Calculated properties

(010) MgOsO4 surface (Cmmm, No. 65), t_film = 6.5 Å; r2SCAN+D3(BJ); surface energy σ 0.96 J/m^2
Pb2Fe2OS2F2 (I4/mmm, No. 139), at 6 GPa; HSE06; cell volume per atom 15.7 Å3/atom
BaFe2F7 (P-1, No. 2); HSE06; highest Fe on-site moment magnitude within atom-centered spheres 4.05 μB; highest F on-site moment magnitude within atom-centered spheres 0.12 μB
Ta0.57Ga0.31Hf0.12O2.13 glass; r2SCAN+rVV10 (remark: a learned potential made the glass); isochoric specific heat capacity from harmonic phonons at 100 K 0.138 J/(g K); isochoric specific heat capacity from harmonic phonons at 150 K 0.203 J/(g K); isochoric specific heat capacity from harmonic phonons at 200 K 0.253 J/(g K); isochoric specific heat capacity from harmonic phonons at 250 K 0.291 J/(g K); isochoric specific heat capacity from harmonic phonons at 300 K 0.320 J/(g K); isochoric specific heat capacity from harmonic phonons at 400 K 0.358 J/(g K)